compound & space group & method & remark & magnetic moment [μB/formula unit] \\
\hline
O6Pb2ReZn & #87 & r²SCAN & another spin order may be lower & 1.0 \\
Fe5Al3B2 & P4/mbm & r²SCAN & - & 0.00 \\
CoF6K3 & #225 & PBE+U & - & 0.00 \\
F6LuPbRb & #7 & GGA-PBE & - & 0.00 \\
Lu2Ir3Si5 & Ibam & r²SCAN & - & 0.00 \\
AgScY2 & #99 & r²SCAN & - & 0.00 \\
GeHfTe4 & #36 & r²SCAN+D4 & - & 0.00 \\
C2NbTi3Tl2 & #156 & r²SCAN+rVV10 & - & 0.00 \\
ClI7Nb2 & #9 & r²SCAN+D4 & - & 0.00 \\
rock-salt NdSe & - & GGA-PBE & other calculations of this phase find no net moment & 3.70 \\
Li2Ag5Cd5 & P3m1 & r²SCAN+rVV10 & - & 0.00 \\
BMnSi & #63 & r²SCAN & - & 0.00 \\
Cu3PS4 & Pmn21 & r²SCAN+D4 & - & 0.00 \\
D88 Si3Zr5 & - & GGA-PBEsol & - & 0.00 \\
Ag4KRbTe3 & #12 & r²SCAN+rVV10 & - & 0.00 \\
B4IrTc & #11 & r²SCAN+rVV10 & - & 0.00 \\